DFT results

Q: What does r2SCAN+U give for TlPuTeO6 [Ima2, No. 46]?
A: The energy above the ground-state hull is 96 meV per atom and the ρ is 7.22 g cm⁻³.

Q: What does r2SCAN+rVV10 give for orthorhombic MgSiN2 (010) with a cubic LaTe (100) overlayer?
A: The d_min (film–substrate) is 2.36 angstrom and the interface dipole potential step ΔV is -0.30 eV.

Task: estimate the r2SCAN+U shifted to the HSE06 gap result for lanthanum nickel ruthenium oxide (La2NiRuO6) [R-3, No. 148].
Answer: long-wavelength limit of the optical refractive index n∞ 2.42, electronic contribution to the dielectric constant 5.86, real part of the complex refractive index at 589 nm 3.88, optical birefringence (λ → ∞) 0.004, birefringence value (Δn) at λ = 589 nm 0.559 and photon energy at which the direct absorption coefficient reaches 1 μm⁻¹ 2.07 eV

Task: estimate the r2SCAN+rVV10 result for CaPb2CdTe2O12 [P-3, No. 147].
Answer: mean atomic volume 13.5 Å³/atom

Task: estimate the LDA result for Sr6Pb2SO [Fm-3m, No. 225].
Answer: formation energy per atom -1.56 eV/atom

Q: What does HSE06 give for magnesium beryllium sulfide (MgBe2S3) [Cmc21, No. 36] (temperature: 300)?
A: The lattice thermal conductivity along the most conductive direction at room temperature from the Boltzmann transport equation with HSE06 is 27.23 W/(m·K), the κL,avg (300 K, isotopically pure, BTE, HSE06) is 26.80 W/(m·K), the four-phonon scattering fraction for heat-carrying phonons at room temperature (BTE, HSE06) is 5.2 %, the thermal-conductivity-weighted median phonon mean free path at room temperature from HSE06 BTE calculations is 199.6 nm, the BTE-calculated a-axis lattice thermal conductivity κL at room temperature at the HSE06 level is 24.48 W/(m·K) and the b-axis lattice thermal conductivity at room temperature (HSE06, phonon BTE) is 27.23 W/(m·K).

Task: estimate the r²SCAN result for samarium oxysulfide [P-3m1, No. 164] (T = 300 K).
Answer: phonon frequency below which 50% of the heat is carried 68 cm⁻¹ and phonon frequency below which 90% of the heat is carried 142 cm⁻¹

Q: What does LDA give for SrPt2Zn3 [P6/mmm] (+1.12% shear strain between [11-20] and [1-100])?
A: The density of electronic states g(E) within roughly 0.2 eV on either side of the Fermi level is 0.351 states/eV per atom.

Task: estimate the HSE06 with spin–orbit coupling result for positive charge carriers (holes) in strontium calcium phosphide (Sr2Ca3P4) [P21/c, No. 14].
Answer: Seebeck coefficient at 900 K and a carrier concentration of 1e+18 cm⁻³ 732 μV/K, Seebeck coefficient at 900 K and a carrier concentration of 1e+19 cm⁻³ 540 μV/K, Seebeck coefficient at 900 K and a carrier concentration of 1e+20 cm⁻³ 343 μV/K and Seebeck coefficient at 900 K and a carrier concentration of 1e+21 cm⁻³ 152 μV/K

Q: What does r²SCAN give for intermetallic TiCo3Al2 [Cmmm, No. 65]?
A: The elastic stiffness constant C44 is 129 GPa, the elastic stiffness constant C55 is 130 GPa and the elastic stiffness constant C66 is 85.7 GPa.

Q: What does r²SCAN give for Sc3AgAu2 [P4/mmm]?
A: The average volume of scandium atoms by Bader partitioning is 11.3 Å³, the average volume of silver atoms by Bader partitioning is 26.8 Å³ and the average volume of gold atoms by Bader partitioning is 28.2 Å³.

Q: What does r²SCAN give for cesium lead tantalum chloride (Cs2PbTa6Cl18) [R-3, No. 148]?
A: The occupied Ta 5d band centre relative to the VBM is -3.16 eV, the Cl 3p electron count per atom (filled states) is 5.4 and the occupied Cl 3p band centre relative to the VBM is -4.52 eV.

Q: What does r²SCAN give for zirconium copper antimonide (Zr2CuSb) [P21/m, No. 11]?
A: The abs. cross section per particle volume (small sphere in water, 400–700 nm) is 13 μm²/μm³ and the abs. cross section per particle volume (small sphere in water, 700–1350 nm) is 7.1 μm²/μm³.

Task: estimate the r²SCAN result for intermetallic HfNbAl [Imma, No. 74].
Answer: reflectivity at 450 nm 56 %, reflectivity at 550 nm 57 %, reflectivity at 633 nm 58 % and reflectivity at 650 nm 58 %

Q: What does PBEsol give for PbCdSn2SeS3 [Cm]?
A: The lattice parameter a is 13.40 angstrom, the b lattice parameter is 4.074 angstrom, the c is 7.144 angstrom, the ρ is 6.330 g cm⁻³, the average distance from each atom to its closest neighbor is 2.790 angstrom and the β angle of the conventional unit cell is 100.0 degrees.

Q: What does r²SCAN give for germanium telluride [Pnma, No. 62]?
A: The hole Fröhlich mass is 0.27 m₀ and the Fröhlich effective mass for electrons is 0.33 m₀.

Q: What does r2SCAN+rVV10 with HSE06 band edges give for a monoclinic NbSb2 (001) contact to tetragonal BaMoO4 (001), fit 3 (remark: this method failed a lab check: a barrier's change between two metals on one substrate)?
A: The Schottky barrier height for electrons is 1.05 eV and the Schottky barrier height for holes is 4.47 eV.

Q: What does r2SCAN with spin–orbit coupling give for Cu2HgGeSe2S2 [C2, No. 5] (remark: The undoped crystal's own electrons and holes change the coefficient by 10 μV/K or more up to 10¹⁹ per cm³ at 300 K, up to 10²⁰ at 600 K and up to 10²⁰ at 900 K, and the second set's often at heavier doping and lower temperature too. Those values, of which some even have their sign reversed, hang on the gap, and on giving electrons and holes the same relaxation time. r2SCAN usually makes a gap too narrow. HSE06 gives these bands a gap of 0.74 eV)?
A: The intrinsic carrier concentration at room temperature is 5.3e+17 per cm³, the intrinsic carrier concentration at 600 K is 4e+18 per cm³ and the intrinsic carrier concentration at 900 K is 1.3e+19 per cm³.

Q: What does r²SCAN give for V5Mo2Cr2 [P-1]?
A: The ρ is 7.53 g cm⁻³.

Q: What does PBEsol give for MgPbSnTe3 [P3m1]?
A: The Hill shear modulus is 24.44 GPa, the Young's modulus (Voigt–Reuss–Hill average) is 62.48 GPa, the C11 is 77.12 GPa, the C12 is 26.96 GPa, the C13 is 36.49 GPa and the C33 is 68.66 GPa.

Q: What does r2SCAN shifted to the HSE06 gap give for Sr3Ga3N5 [P-1]?
A: The long-wavelength limit of the optical refractive index n∞ is 2.30, the electronic contribution to the dielectric constant is 5.27, the real part of the complex refractive index at 589 nm is 2.42, the optical birefringence (λ → ∞) is 0.044, the birefringence value (Δn) at λ = 589 nm is 0.051 and the photon energy at which the direct absorption coefficient reaches 1 μm⁻¹ is 2.69 eV.

Task: estimate the vdW-DF-cx result for BST50 [Fm-3m, No. 225].
Answer: lattice parameter a 7.882 angstrom

Q: What does HSE06 give for PdGeF6 (0001) [R-3, No. 148] (outermost layer a half layer of Pd, subsurface 3 F, from the bulk band edges)?
A: The surface ionization potential is 10.03 eV.

Task: estimate the r²SCAN result for intermetallic CaYRhGa [Amm2, No. 38].
Answer: principal EFG component Vzz at the Ca site -1.30 ×10²¹ V/m², Ca-site field-gradient asymmetry parameter 0.80, magnitude of e²qQ/h at the Ca site 1.29 MHz, highest pure quadrupole resonance frequency of calcium 0.257 MHz, principal EFG component Vzz at the Y site -5.66 ×10²¹ V/m² and Y-site field-gradient asymmetry parameter 0.32